Simulation summary

Within PBEsol+DMFT, CoNi2Al3 (space group P4/mmm, tetragonal) is found to have an electronic heat capacity coefficient γ of 6.456 mJ/(mol K²).
SrCa5V4O14 (space group Amm2) was studied in PBEsol+DMFT, where its electronic heat capacity coefficient γ equals 28.87 mJ/(mol K²).
ScTiRuCo (space group P4mm) was studied in PBEsol+DMFT, where its electronic heat capacity coefficient γ equals 5.624 mJ/(mol K²).
Within PBEsol+DMFT, MoIrPt8 (space group P4/m, tetragonal) is found to have an electronic heat capacity coefficient γ of 22.04 mJ/(mol K²).
MoCo3(100) (space group Pmmn, orthorhombic) (4.0 Å slab) was studied in PBEsol+DMFT, where its electronic heat capacity coefficient γ equals 34.332 mJ/(mol K²).
SrRu2GeAs (space group I4mm, tetragonal) was studied in PBEsol+DMFT, where its electronic heat capacity coefficient γ equals 6.205 mJ/(mol K²).
HfRuSi(100) (space group Pnma, orthorhombic) (6.4 Å slab) was studied in PBEsol+DMFT, where its electronic heat capacity coefficient γ equals 5.814 mJ/(mol K²).
TaMoAsP (space group Imm2, orthorhombic) (-0.75% uniaxial deformation along [100]) was studied in PBEsol+DMFT, where its electronic heat capacity coefficient γ equals 3.660 mJ/(mol K²).
Cu3AgO4 (space group Fmmm, orthorhombic) was studied in PBEsol+DMFT, where its electronic heat capacity coefficient γ equals 82.24 mJ/(mol K²).
ordered Pd2Si0.5Ge0.5 (space group Imma, orthorhombic) was studied in PBEsol+DMFT, where its electronic heat capacity coefficient γ equals 0.990 mJ/(mol K²).
CoNiCu (space group P4/nmm, tetragonal) was studied in PBEsol+DMFT, where its electronic heat capacity coefficient γ equals 33.54 mJ/(mol K²).
Rh3Si2 (space group C2/m, monoclinic) was studied in PBEsol+DMFT, where its electronic heat capacity coefficient γ equals 2.990 mJ/(mol K²).
ScRhIn5 (space group P4/mmm, tetragonal) (-0.5% uniaxial deformation along [100]) was studied in PBEsol+DMFT, where its electronic heat capacity coefficient γ equals 5.558 mJ/(mol K²).
Within PBEsol+DMFT, Mo2GaC MAX phase is found to have an electronic heat capacity coefficient γ of 5.832 mJ/(mol K²).
γ-MoC (space group P-6m2, hexagonal) was studied in PBEsol+DMFT, where its electronic heat capacity coefficient γ equals 1.032 mJ/(mol K²). In the lab, MoC (phase not stated) shows a Sommerfeld coefficient of 4.4 mJ/(mol K²) (nearly stoichiometric, composition closest to 1:1).
Within PBEsol+DMFT, NbRuCu(110) (space group I4mm, tetragonal) (4.6 Å slab) is found to have an electronic heat capacity coefficient γ of 10.764 mJ/(mol K²).
Within PBEsol+DMFT, Nb2N (space group Pnnm, orthorhombic) is found to have an electronic heat capacity coefficient γ of 3.762 mJ/(mol K²).
Pt2NiSi4 (space group R-3m, rhombohedral) was studied in PBEsol+DMFT, where its electronic heat capacity coefficient γ equals 5.810 mJ/(mol K²).
Within PBEsol+DMFT, Sc6Co3InGa2 (space group Cmmm, orthorhombic) is found to have an electronic heat capacity coefficient γ of 31.90 mJ/(mol K²).
Within PBEsol+DMFT, Co3Pt5 (space group Pmm2, orthorhombic) is found to have an electronic heat capacity coefficient γ of 170.56 mJ/(mol K²).
Within PBEsol+DMFT, ZrPtRuZn (space group F-43m, cubic) is found to have an electronic heat capacity coefficient γ of 1.168 mJ/(mol K²).
Ta3TiVN5 (space group P3m1, trigonal) was studied in PBEsol+DMFT, where its electronic heat capacity coefficient γ equals 8.00 mJ/(mol K²).
V3S2Te4 (space group P3m1, trigonal) (lattice parameters set to Nb3S2Te4 values) was studied in PBEsol+DMFT, where its electronic heat capacity coefficient γ equals 50.256 mJ/(mol K²).
Au3Ni4 (space group C2/m) was studied in PBEsol+DMFT, where its electronic heat capacity coefficient γ equals 87.01 mJ/(mol K²).
Within PBEsol+DMFT, NbZn2Ga (space group P4/mmm, tetragonal) is found to have an electronic heat capacity coefficient γ of 2.176 mJ/(mol K²).
Within PBEsol+DMFT, CaRh3SnGe (space group P-6m2, hexagonal) is found to have an electronic heat capacity coefficient γ of 6.666 mJ/(mol K²).
Within PBEsol+DMFT, Ti2CoCu (space group P4/mmm, tetragonal) is found to have an electronic heat capacity coefficient γ of 18.456 mJ/(mol K²).
Within PBEsol+DMFT, MoP2 (space group Cmc2_1, orthorhombic) is found to have an electronic heat capacity coefficient γ of 1.425 mJ/(mol K²).
Within PBEsol+DMFT, VCo4Ni (space group C2/m, monoclinic) is found to have an electronic heat capacity coefficient γ of 62.64 mJ/(mol K²).
Within PBEsol+DMFT, Ca4Fe4P4CN3 (space group I4mm, tetragonal) is found to have an electronic heat capacity coefficient γ of 15.33 mJ/(mol K²).
Pt3PdNi4(110) (space group P4mm, tetragonal) (3.8 Å slab) was studied in PBEsol+DMFT, where its electronic heat capacity coefficient γ equals 90.16 mJ/(mol K²).
Within PBEsol+DMFT, MgHfNi2 (space group Cmmm, orthorhombic) is found to have an electronic heat capacity coefficient γ of 6.936 mJ/(mol K²).